Simulation summary

Zn₂WO₄ (C2/c, #15), Re(W) by r2SCAN with HSE06 band edges -> relaxation energy (electron capture at charge 0) 0.60 eV, mean phonon energy (electron capture at charge 0) 75 meV, lower bound on the Huang Rhys factor (electron capture at charge 0) 8.0